{"compound": "RbPbBi", "space_group": "P63mc", "method": "HSE06", "unit cell volume [Å³]": 257.9, "number of formula units Z": 2}
{"compound": "BaAlGe", "space_group": "P-6m2", "method": "PBEsol", "unit cell volume [Å³]": 82.46, "number of formula units Z": 1}